First-principles data

Within rev-vdW-DF2, hexagonal TaMoPt<sub>2</sub>Se<sub>8</sub> in P-6m2, no. 187 is found to have a conventional cell volume (Z = 1) of 254.9 Å³.
Within PBE, palladium is found to have a conventional cell volume (4 atoms) of 61.19 Å³ and a volume per atom of 15.30 Å³.
Within r2SCAN, trigonal potassium hexafluoropalladate(IV) in P-3m1, no. 164 is found to have a conventional cell volume (Z = 1) of 130.3 Å³.
layered LiCoO2 in R-3m was studied in rev-vdW-DF2, where its conventional cell volume (hexagonal axes, 12 atoms) equals 96.60 Å³.
Within BLYP, orthorhombic Mg<sub>5</sub>Zn in Amm2, no. 38 is found to have a conventional cell volume (12 atoms) of 258.5 Å³.
tetragonal ZnSn<sub>3</sub>O<sub>4</sub> in P4/mmm, no. 123 was studied in rev-vdW-DF2, where its conventional cell volume equals 134.8 Å³ and its number of atoms in the cell equals 8.
tetragonal copper(I) vanadate in I-42m, no. 121 was studied in r2SCANh, where its conventional cell volume (Z = 2) equals 184.3 Å³ and its volume per atom equals 11.52 Å³.
Within PET-OMAD-S (machine-learned potential), Ag2CdGeSSe3 in #38 is found to have a conventional cell volume of 792.2 Å³, a number of atoms in the cell of 32 and a volume per atom of 24.76 Å³.
Within PBEsol, rhombohedral Pb<sub>6</sub>CdSTe<sub>6</sub> in R3m, no. 160 is found to have a conventional cell volume (hexagonal axes) of 1312 Å³, a number of atoms in the cell of 42 and a volume per atom of 31.23 Å³.
Within PET-OMat-S (machine-learned potential), hexagonal PdCuIn in P-6m2, no. 187 is found to have a conventional cell volume of 196.5 Å³ and a number of atoms in the cell of 12.
tetragonal Cu<sub>2</sub>GaTiS<sub>4</sub> in I-4, no. 82 was studied in PBEsol, where its conventional cell volume equals 297.8 Å³ and its number of atoms in the cell equals 16.
Within r2SCAN, monoclinic La<sub>3</sub>InO<sub>6</sub> in P2<sub>1</sub>/c, no. 14 is found to have a conventional cell volume of 312.8 Å³, a number of formula units Z of 2 and a volume per atom of 15.64 Å³.
FeThI5Br in P-1 was studied in r2SCAN+U, where its conventional cell volume (16 atoms) equals 749.6 Å³ and its volume per atom equals 46.85 Å³.
InGa3As2Sb2 in Cm was studied in PBEsol, where its conventional cell volume equals 430.6 Å³ and its number of formula units Z equals 2.
Within PET-OMat-S (machine-learned potential), tetragonal Sr<sub>2</sub>HfMnO<sub>6</sub> in P4/mmm, no. 123 (remark: not the ground state) is found to have a conventional cell volume (10 atoms) of 130.6 Å³.
rhombohedral KMg<sub>4</sub>P<sub>3</sub> in R-3m, no. 166 was studied in r2SCAN+rVV10, where its conventional cell volume (hexagonal axes, Z = 3) equals 552.2 Å³ and its volume per atom equals 23.01 Å³.
Within PBEsol, orthorhombic Ag<sub>3</sub>VSe<sub>4</sub> in Imm2, no. 44 is found to have a conventional cell volume of 777.7 Å³ and a number of atoms in the cell of 32.
Within r2SCAN, orthorhombic RuGa<sub>2</sub> in Fddd, no. 70 is found to have a conventional cell volume of 336.2 Å³ and a number of atoms in the cell of 24.
Within LDA, zinc-blende AlAs in F-43m is found to have a conventional cell volume (Z = 4) of 178.6 Å³.
hexagonal Hf<sub>3</sub>B<sub>2</sub>Te in P6<sub>3</sub>/mmc, no. 194 was studied in r2SCAN, where its conventional cell volume equals 204.8 Å³, its number of atoms in the cell equals 12 and its volume per atom equals 17.07 Å³.
rhombohedral ordered In<sub>0.5</sub>Ga<sub>0.5</sub>Bi in R3m, no. 160 was studied in PBEsol, where its conventional cell volume (hexagonal axes, 12 atoms) equals 425.2 Å³.
trigonal magnesium monoiodide in P-3m1, no. 164 was studied in rev-vdW-DF2, where its conventional cell volume (Z = 2) equals 147.6 Å³.
monoclinic ZnTaO<sub>2</sub>N in Cc, no. 9 was studied in HSE06, where its conventional cell volume (Z = 4) equals 223.4 Å³ and its volume per atom equals 11.17 Å³.
Within CHGNet 0.3.0 (machine-learned potential), cubic silver in Im-3m, no. 229 is found to have a conventional cell volume of 36.01 Å³ and a number of atoms in the cell of 2.